Task: estimate the r2SCAN with spin–orbit coupling result for Ag2SiF6 (C2/m).
Answer: SOC-corrected r2SCAN band gap 2.87 eV

Q: What does r2SCAN with spin–orbit coupling give for Ag$_{2}$PdP$_{2}$O$_{7}$ (No. 15)?
A: The SOC-corrected r2SCAN band gap is 1.54 eV.

Q: What does r2SCAN with spin–orbit coupling give for RaZn$_{2}$O$_{3}$ (No. 139)?
A: The SOC-corrected r2SCAN band gap is 1.67 eV.

Q: What does r2SCAN with spin–orbit coupling give for C$_{14}$H$_{10}$ClN$_{3}$S$_{2}$ (No. 4)?
A: The SOC-corrected r2SCAN band gap is 3.07 eV.

Q: What does r2SCAN with spin–orbit coupling give for K2Pt(NO2)4Cl2 (P21/c)?
A: The SOC-corrected r2SCAN band gap is 2.31 eV.

Q: What does r2SCAN with spin–orbit coupling give for LiSbSeS (Cc)?
A: The SOC-corrected r2SCAN band gap is 0.12 eV.

Task: estimate the r2SCAN with spin–orbit coupling result for CaY2Ge4O12 (Cmme).
Answer: SOC-corrected r2SCAN band gap 4.11 eV

Q: What does r2SCAN with spin–orbit coupling give for Cs5HI4 (I4)?
A: The SOC-corrected r2SCAN band gap is 3.54 eV.

Q: What does r2SCAN with spin–orbit coupling give for CsReCl$_{4}$ (No. 40)?
A: The SOC-corrected r2SCAN band gap is 1.22 eV.

Q: What does r2SCAN with spin–orbit coupling give for C$_{7}$H$_{5}$ONS (No. 4)?
A: The SOC-corrected r2SCAN band gap is 3.38 eV.

Q: What does r2SCAN with spin–orbit coupling give for Ag2WTe4O12 (C2/c)?
A: The SOC-corrected r2SCAN band gap is 2.73 eV.

Q: What does r2SCAN with spin–orbit coupling give for KBS4O14 (Cc)?
A: The SOC-corrected r2SCAN band gap is 6.59 eV.

Q: What does r2SCAN with spin–orbit coupling give for RbC2N7O6 (P-1)?
A: The SOC-corrected r2SCAN band gap is 2.61 eV.

Task: estimate the r2SCAN with spin–orbit coupling result for LiCaNb$_{2}$O$_{6}$F (No. 119).
Answer: SOC-corrected r2SCAN band gap 2.42 eV

Task: estimate the r2SCAN with spin–orbit coupling result for Sr$_{2}$SnSe$_{4}$ (No. 11).
Answer: SOC-corrected r2SCAN band gap 1.72 eV

Task: estimate the r2SCAN with spin–orbit coupling result for CsBiO$_{2}$ (No. 15).
Answer: SOC-corrected r2SCAN band gap 2.65 eV